Pb$_4$SSe$_3$ in Pmm2, No. 25 | rev-vdW-DF2 | unit cell volume: 229.4 Å³ | number of formula units Z: 1 | volume per atom: 28.67 Å³
Ge$_2$IrSr in R$\bar{3}$m, No. 166 | r²SCAN | unit cell volume (hexagonal axes): 254.8 Å³ | number of atoms in the cell: 12
CSi$_5$ in I$\bar{4}$m2, No. 119 | r²SCAN | unit cell volume (Z = 2): 197.5 Å³ | volume per atom: 16.46 Å³
C10H6F6N2O2 in P-1 | r2SCAN+D4 | unit cell volume: 255.9 Å³ | number of formula units Z: 1
C$_2$Ta$_3$V in P3m1, No. 156 | GGA-PBEsol | unit cell volume: 77.49 Å³ | number of atoms in the cell: 6
HfSnO4 in P4/mmm | PET-OMat-S (machine-learned potential) | unit cell volume (6 atoms): 66.83 Å³
Hg3Zn3SeTe5 in P3m1 | GGA-PBEsol | unit cell volume: 363.2 Å³ | number of formula units Z: 1 | volume per atom: 30.27 Å³
AlB$_4$Zr in Pmmm, No. 47 | LDA | unit cell volume: 54.61 Å³ | number of formula units Z: 1 | volume per atom: 9.102 Å³
Ca$_3$CoO in Pm$\bar{3}$m, No. 221 | r2SCAN-L | unit cell volume: 107.0 Å³ | number of formula units Z: 1 | volume per atom: 21.40 Å³
Heusler VMn2Al in Fm-3m | GGA-PBEsol (remark: doubtful) | unit cell volume (16 atoms): 189.3 Å³ | volume per atom: 11.83 Å³
Ba$_3$O$_{12}$Ta$_4$ in Im$\bar{3}$m, No. 229 | r²SCAN | unit cell volume (38 atoms): 529.3 Å³ | volume per atom: 13.93 Å³
Mg$_7$Pb$_4$Pd in P$\bar{4}$3m, No. 215 | r²SCAN | unit cell volume (Z = 1): 311.3 Å³ | volume per atom: 25.94 Å³
AlCu$_4$Ni in P4/mmm, No. 123 | HSEsol+SOC | unit cell volume (6 atoms): 69.84 Å³
Au7Si in Fm-3m | PET-OMat-S (machine-learned potential) | unit cell volume: 565.5 Å³ | number of atoms in the cell: 32
CaLi in P4/mmm, No. 123 | GGA-PBEsol | unit cell volume: 61.02 Å³ | number of atoms in the cell: 2 | volume per atom: 30.51 Å³
MoTaW4 in Cmmm | HSE | unit cell volume (12 atoms): 192.6 Å³ | volume per atom: 16.05 Å³
BaF$_6$V in R$\bar{3}$m, No. 166 | HSE | unit cell volume (hexagonal axes): 343.5 Å³ | number of atoms in the cell: 24
BaCdO$_2$ in P3$_1$21, No. 152 | GGA-PBEsol | unit cell volume: 230.0 Å³ | number of formula units Z: 3
Ge$_4$Ni$_3$OsPm$_2$ in P$\bar{4}$m2, No. 115 | r²SCAN | unit cell volume (Z = 1): 166.6 Å³
MgZnO2 in P3m1 | MACE-MPA-0+D3(BJ) (machine-learned potential) | unit cell volume (12 atoms): 115.8 Å³
C$_4$Si$_3$Ti in Pmm2, No. 25 | LDA | unit cell volume (8 atoms): 85.45 Å³
ClF$_{13}$P$_2$Sr$_2$ in C2, No. 5 | r²SCAN | unit cell volume (Z = 2): 523.1 Å³ | volume per atom: 14.53 Å³
Sn2PbSi in C2 | HISS | unit cell volume (16 atoms): 502.1 Å³ | volume per atom: 31.38 Å³
CuNb in P4/mmm, No. 123 | PET-MAD-S 1.6 (machine-learned potential) | unit cell volume: 29.39 Å³ | number of atoms in the cell: 2 | volume per atom: 14.69 Å³
NbTi$_3$Zn$_2$ in P4/mmm, No. 123 | r²SCAN | unit cell volume (6 atoms): 97.74 Å³ | volume per atom: 16.29 Å³
Ce$_2$Fe$_{15}$Mn$_2$ in R$\bar{3}$m, No. 166 | r²SCAN | unit cell volume (hexagonal axes): 808.3 Å³ | number of atoms in the cell: 57
MnP-type PtSi | LDA | unit cell volume: 118.1 Å³ | number of formula units Z: 4
Np2IrGa8 in P4/mmm | r²SCAN | unit cell volume (Z = 1): 204.9 Å³ | volume per atom: 18.63 Å³
KS$_3$Te in P$\bar{1}$, No. 2 | r2SCAN+rVV10 | unit cell volume: 281.7 Å³ | number of formula units Z: 2
Sr5CaHg4 in P4/mmm | r²SCAN | unit cell volume: 346.7 Å³ | number of atoms in the cell: 10
Cu$_2$O$_4$Th in I4$_1$/a, No. 88 | r2SCAN+U | unit cell volume: 333.8 Å³ | number of atoms in the cell: 28
GeHf$_2$N$_4$ in R3m, No. 160 | LDA | unit cell volume (hexagonal axes): 500.6 Å³ | number of atoms in the cell: 42